Calculated properties

HSE06 hybrid DFT run on intermetallic YbPd₂ in Fd-3m finished: unit cell volume = 441.4 Å³, number of formula units Z = 8
DFT-LDA run on GeS₂Sn in R-3m finished: cell volume V (hexagonal axes, 24 atoms) = 509.1 Å³, volume per atom = 21.21 Å³
r²SCAN+rVV10 run on intermetallic La₂In₃Bi₃ in Pmmm finished: volume of the unit cell = 231.0 Å³, number of atoms in the cell = 8
DFT-LDA run on cadmium magnesium telluride CdMg₅Te₆ in C2 finished: volume of the conventional unit cell (Z = 2) = 617.1 Å³, volume per atom = 25.71 Å³
DFT (PBEsol) run on intermetallic SrCaAg₄ in Cm finished: unit cell volume = 281.1 Å³, number of atoms in the cell = 12
r2SCAN meta-GGA run on intermetallic Ti₂Co in Fd-3m finished: unit cell volume = 1402 Å³, number of formula units Z = 32
AM05 run on intermetallic BaAuIn₅ in P4/mmm finished: volume of the unit cell = 186.1 Å³, number of atoms in the cell = 7
GFN1-xTB (tight binding) run on gallium phosphide GaP in R-3m finished: unit-cell volume (hexagonal axes) = 282.6 Å³, number of formula units Z = 6, volume per atom = 23.55 Å³
r2SCAN meta-GGA run on calcium carbide Ca₂C₃ in C2/m finished: volume of the unit cell = 145.7 Å³, number of formula units Z = 2
SOGGA run on C₂Ge₂SnTi₃ in Pmm2 finished: volume of the unit cell = 141.4 Å³, number of formula units Z = 1
HSE06 hybrid DFT run on CdHg₄S₂Se₃ in Imm2 finished: unit cell volume = 558.7 Å³, number of formula units Z = 2
SevenNet-0 (machine-learned potential) run on lanthanum titanium iron oxide La₂TiFeO₆ in P4/mmm finished: unit cell volume (10 atoms) = 126.2 Å³
MACE-MPA-0 (machine-learned potential) run on hafnium zirconium oxide HfZrO₄ in Cmmm finished: cell volume V = 156.5 Å³, number of atoms in the cell = 12, volume per atom = 13.04 Å³
SevenNet-l3i5 (machine-learned potential) run on CsNaPtH2 in R3m (remark: doubtful: it relaxed to a cell whose proportions differ from the given one's by over 8%) finished: conventional cell volume (hexagonal axes) = 416.4 Å³, number of atoms in the cell = 15, volume per atom = 27.76 Å³
MACE-MPA-0 (machine-learned potential) run on intermetallic Mg₅Zr₃ in I4/mmm finished: unit cell volume (16 atoms) = 358.4 Å³, volume per atom = 22.40 Å³
DFT (PBEsol) run on BiCs₃CuRb₂Sb in R3m finished: cell volume V (hexagonal axes, 24 atoms) = 994.6 Å³